Calculated properties

With r2SCAN, we obtain for HoCuPb (P63/mmc, No. 194) a states at Fermi level with spin-orbit coupling of 0.33 per eV per atom. Calculations on LiCaPt2Si2 (P-3m1, No. 164) with r2SCAN yield a nearest neighbours (Pt–Si) of 2.41 Å, a nearest neighbours (Li–Si) of 2.72 Å and a nearest neighbours (Ca–Pt) of 3.24 Å. Calculations on AlPO4 (P21, No. 4) with PET-OMat-S (machine-learned potential) yield a lowest optical phonon at the zone centre (negative if imaginary) of 40.83 cm⁻¹. Calculations on C14H17NO6S (P-1) with r2SCAN+rVV10 yield an electron density of states mass of 4.5 m_e, an effective density of conduction states at 300 K of 2.4e+20 per cm³, a distance to the next conduction band of 0.35 eV, a hole density of states mass of 15 m_e, an effective density of valence states at 300 K of 1.5e+21 per cm³ and a distance to the next valence band of 0.02 eV.